Computed values

Compound & Space group & Theory & Result \\
\hline
Ca2Ni2GaC & Immm & r²SCAN & EFG V$_{zz}$ (Ca) 2.81 ×10²¹ V/m²; asymmetry parameter of the electric field gradient at Ca 0.43; magnitude of e²qQ/h at the Ca site 2.77 MHz; max. NQR freq. (Ca) 0.583 MHz; EFG V$_{zz}$ (Ni) -3.88 ×10²¹ V/m²; asymmetry parameter of the electric field gradient at Ni 0.25 \\
KDyMo2O8 & Pbcn & r²SCAN & EFG V$_{zz}$ (K) 1.39 ×10²¹ V/m²; asymmetry parameter of the electric field gradient at K 0.47; magnitude of e²qQ/h at the K site 2.03 MHz; max. NQR freq. (K) 1.05 MHz; EFG V$_{zz}$ (Mo) -8.69 ×10²¹ V/m²; asymmetry parameter of the electric field gradient at Mo 0.41 \\
monoclinic SFMO & C2/m & r2SCAN+U & EFG V$_{zz}$ (Mo) 9.12 ×10²¹ V/m²; asymmetry parameter of the electric field gradient at Mo 0.53; magnitude of e²qQ/h at the Mo site 4.85 MHz; max. NQR freq. (Mo) 1.39 MHz \\
GaTi5S8 & Cm & r²SCAN & EFG V$_{zz}$ (Ga) 1.65 ×10²¹ V/m²; asymmetry parameter of the electric field gradient at Ga 0.05; magnitude of e²qQ/h at the Ga site 6.83 MHz; max. NQR freq. (Ga) 3.42 MHz \\
erbium ruthenate pyrochlore & - & r²SCAN & EFG V$_{zz}$ (Ru) -15.1 ×10²¹ V/m²; asymmetry parameter of the electric field gradient at Ru 0.05; magnitude of e²qQ/h at the Ru site 168 MHz; max. NQR freq. (Ru) 50.3 MHz \\
rhombohedral Fr$_{2}$NaAl$_{3}$F$_{12}$ & R$\bar{3}$m & r²SCAN & EFG V$_{zz}$ (Fr) -2.76 ×10²¹ V/m²; asymmetry parameter of the electric field gradient at Fr 0.00; EFG V$_{zz}$ (Na) -0.169 ×10²¹ V/m²; asymmetry parameter of the electric field gradient at Na 0.00; magnitude of e²qQ/h at the Na site 0.425 MHz; max. NQR freq. (Na) 0.212 MHz \\
tetragonal FeRu$_{4}$Ga$_{3}$ & P4/mmm & r²SCAN & EFG V$_{zz}$ (Fe) 1.18 ×10²¹ V/m²; asymmetry parameter of the electric field gradient at Fe 0.54 \\
tetragonal CaPaAsO$_{2}$ & I4mm & r²SCAN & EFG V$_{zz}$ (Ca) 0.50 ×10²¹ V/m²; asymmetry parameter of the electric field gradient at Ca 0.00; magnitude of e²qQ/h at the Ca site 0.496 MHz; max. NQR freq. (Ca) 0.106 MHz; EFG V$_{zz}$ (As) -3.76 ×10²¹ V/m²; asymmetry parameter of the electric field gradient at As 0.00 \\